[at 0 K, r2SCAN] zinc-blende CdTe [F-43m]: largest linear electro-optic coefficient at constant strain = 6.96 pm/V, maximum clamped electro-optic figure of merit n³r = 143.6 pm/V, best-direction ratio of clamped n³r to the dielectric constant along the field = 13.43 pm/V